Cd₄Ag₄Bi₃Sb (I4mm) / DFT (PBEsol) / cell volume (24 atoms): 557.7 Å³